film of Zr3Te(100) on cubic SrZrO3(100) by r2SCAN+rVV10 => shortest distance across 2.19 Å, interface dipole 1.42 eV
film of TiSi(001) on cubic GaN(111)A by r2SCAN+rVV10 => shortest distance across 1.76 Å, interface dipole -1.48 eV